Simulation summary

| compound | space group | theory | net magnetization [μB per atom] |
|---|---|---|---|
| monoclinic VPb2F8 | #12 | r2SCAN+U | 0.0 |
| HfCr4Al | F-43m | r2SCAN meta-GGA | 0.0 |